DFT results

crystal; space group; theory; unit cell volume (Z = 1) [Å³]
ZrAg5O3; P31m; vdW-DF2; 158.3